formula & symmetry & case & functional & remark & result \\
\hline
CoSi$_{2}$ & I4/mcm & 6 GPa & DFT-LDA & - & softest optical mode frequency at q = 0 (negative if unstable) 184.1 cm^-1 \\
Mn$_{2}$FeC & P2$_{1}$/c & - & r2SCAN meta-GGA & - & shear modulus μ 65 GPa; Young's modulus E 165 GPa \\
NiPtBi$_{3}$ & P2$_{1}$/m & - & r²SCAN+rVV10 & - & DOS near E$_{F}$ (about ±0.2 eV) 0.487 states/eV per atom \\
NbMnIr$_{2}$ & P4/mmm & - & r2SCAN meta-GGA & - & 450 nm reflectance 58 %; 550 nm reflectance 58 %; 633 nm reflectance 58 %; 650 nm reflectance 58 % \\
orthorhombic Pt$_{3}$Si & - & - & DFT-LDA & - & DOS near E$_{F}$ (about ±0.4 eV) 0.327 states/eV per atom \\
Cu$_{2}$CdSiTe$_{2}$S$_{2}$ & Fmm2 & substitutional N on the S site (N$_{S}$) & HSE06 hybrid DFT & - & acceptor ionization energy (0/-1) 0.05 eV; acceptor level (0/-1) below E$_{c}$ 1.12 eV \\
α-BiTaO$_{4}$ & - & - & r2SCAN meta-GGA & - & average Bader volume of Bi 19.6 Å³; average Bader volume of Ta 9.1 Å³; average Bader volume of O 13.6 Å³ \\
GaAl$_{2}$N$_{3}$ & Cm & - & r2SCAN meta-GGA & - & ΔE(VB1–VB2) 0.01 eV \\
Ag$_{2}$Al$_{2}$Te$_{3}$S & C2 & (110) slab, Ag termination above Te, from the bulk band edges & r²SCAN+rVV10 & - & conduction band minimum below the vacuum level 3.7 eV \\
Pb$_{2}$ZrTiO$_{6}$ & I4mm & - & r2SCAN meta-GGA & has imaginary modes & maximum phonon frequency 809 cm^-1 \\
NS$_{2}$O & P$\bar{1}$ & - & PET-OMAD-S+D3(BJ) (machine-learned potential) & without LO-TO splitting & highest optical phonon frequency at Γ 1150 cm^-1 \\
C$_{12}$H$_{12}$HgI$_{2}$N$_{2}$ & P$\bar{1}$ & - & HSE06 hybrid DFT & - & calculated minimum vertical gap between the valence and conduction bands 3.31 eV; calculated energy gap including spin-orbit interaction 3.01 eV; calculated SOC-corrected minimum direct gap 3.12 eV \\
LaCu$_{3}$Te$_{3}$ & R$\bar{3}$ & - & r²SCAN+rVV10 & - & DOS-weighted average of E − E$_{VBM}$ over occupied Te 5s states -11.80 eV; number of electrons in occupied 5p states per Te atom 4.6; DOS-weighted average of E − E$_{VBM}$ over occupied Te 5p states -3.44 eV \\
Sr$_{8}$P$_{5}$F & I$\bar{4}$ & electrons in the conduction band & HSE06 + spin-orbit coupling & - & thermoelectric power at 600 K and a carrier density of 1e+18 cm⁻³ -465 μV/K; thermoelectric power at 600 K and a carrier density of 1e+19 cm⁻³ -272 μV/K; thermoelectric power at 600 K and a carrier density of 1e+20 cm⁻³ -114 μV/K; thermoelectric power at 600 K and a carrier density of 1e+21 cm⁻³ -29 μV/K \\
Ag$_{4}$Au & C2/m & - & r2SCAN meta-GGA & - & ε$_{1}$ at 633 nm -17; imaginary part of the relative permittivity at 633 nm 1.9 \\
LiEu(SO4)2 & P-4n2 & - & r2SCAN meta-GGA & - & net spin moment 0.5 μB per atom \\
Zn$_{4}$BeS$_{5}$ & I$\bar{4}$m2 & Zn antisite on the S site (Zn$_{S}$), growth environment most conducive to this defect, lattice site 2c (0, 0.5, 0.25) & r²SCAN with HSE06 band edges & - & formation energy E$_{f}$ of the defect with charge -2 for a Fermi level at the top of the valence band 9.55 eV; formation energy E$_{f}$ of the defect with charge -3 for a Fermi level at the top of the valence band 14.10 eV \\
Hf$_{4}$Mn$_{3}$Rh & P2/m & - & r2SCAN meta-GGA & - & plasma energy ħω_p 2.49 eV; rms band velocity at the Fermi level 2.35 ×10⁵ m/s; resistivity–mean free path product (ρλ) 20.1 ×10⁻¹⁶ Ω m²; ħω_p,min 1.80 eV; largest intraband plasma frequency 3.36 eV; ρλ product along the best axis 11.8 ×10⁻¹⁶ Ω m² \\
NbMoC & Fdd2 & - & r2SCAN meta-GGA & - & Nb 4d partial density of states at the Fermi level per eV per Nb atom 0.55; Mo 4d partial density of states at the Fermi level per eV per Mo atom 0.70; C 2p partial density of states at the Fermi level per eV per C atom 0.069 \\
InGaO$_{3}$ & R$\bar{3}$ & - & r2SCAN meta-GGA & - & high-frequency dielectric constant ε$_{∞}$ 4.28; ionic dielectric constant 9.14; n 2.07; double refraction 0.026; sub-gap reflectivity R 0.121; electronic polarizability 6.94 Å³ per formula unit \\
O & P4$_{2}$/mnm & - & r²SCAN+rVV10 shifted to the HSE06 gap & - & E$_{onset}$ (direct absorption, α = 1/μm) 4.50 eV; calculated E$_{onset}$ − E$_{g}$ 0.05 eV; E$_{onset}$ (direct absorption, α = 10/μm) 4.84 eV; coefficient of direct absorption for 589 nm light 0.00 per μm; theoretical maximum power conversion efficiency of a 0.5 μm thick solar cell from direct absorption 0.0 % \\
K$_{2}$PbSeS & P2$_{1}$/m & - & r²SCAN+rVV10 & - & ΔE$_{f}$ -1.0 eV atom⁻¹ \\
SnSi7Ge8 & P-42m & neutral Si vacancy (site 1 of 4), 32-atom cell, from the pure elements & r2SCAN meta-GGA & - & E$_{f}$ 2.7 eV \\
Nd(OH)$_{2}$Cl & P2$_{1}$/m & electrons in the conduction band & HSE06 hybrid DFT & - & thermoelectric power at room temperature and a carrier density of 1e+18 cm⁻³ -479 μV/K; thermoelectric power at room temperature and a carrier density of 1e+19 cm⁻³ -285 μV/K; thermoelectric power at room temperature and a carrier density of 1e+20 cm⁻³ -116 μV/K; thermoelectric power at room temperature and a carrier density of 1e+21 cm⁻³ -39 μV/K \\
Pd$_{9}$Al$_{2}$Sn & P4/mmm & - & r2SCAN meta-GGA & - & cell volume per atom 15 Å3/atom \\
GaIBr & P1 & - & r²SCAN+rVV10 & - & CBM effective mass 0.42 mₑ \\
K2Cu3Zn(PO4)3F & P21/m & - & r2SCAN meta-GGA & - & electron density-of-states effective mass 18 mₑ; 300 K effective density of conduction-band states N$_{C}$ 1.9e+21 cm^-3; gap to the next-higher conduction band in the same spin channel 0.02 eV; hole effective mass m$_{h}$* 10 mₑ; effective hole mass for density of states calculations 9.7 mₑ; effective density of states in the valence band at room temperature 7.5e+20 cm^-3 \\
AgSbTeSe & Cm & 121Sb Mössbauer parameters & r²SCAN+rVV10 & - & δ(Sb) relative to InSb -4.19 mm/s; quadrupole coupling eQV_zz at the Sb site 5.77 mm/s; V$_{zz}$ at the Sb nucleus -13.2 ×10²¹ V/m² \\
K$_{5}$PS & P4/mmm & - & DFT (PBEsol) & without LO-TO splitting & highest optical phonon frequency at Γ 180 cm^-1 \\
La$_{3}$Co$_{7}$C$_{2}$ & R$\bar{3}$m & - & r2SCAN meta-GGA & - & average QTAIM charge of La 1.12 e; average QTAIM charge of Co -0.17 e; average QTAIM charge of C -1.09 e \\
K2NiF4-type Ca2SiO4 & I4/mmm & +1.5% shear strain between [001] and [100] & HSE06 hybrid DFT & - & softest optical mode frequency at q = 0 (negative if unstable) 197.7 cm^-1 \\
orthorhombic Si$_{2}$CN$_{4}$(100)/cubic RuSi(100) stack & - & - & r²SCAN+rVV10 & - & separation work 1.61 J m⁻²; shortest nearest-neighbor distance across the interface 1.83 Å; interface dipole potential 0.45 eV \\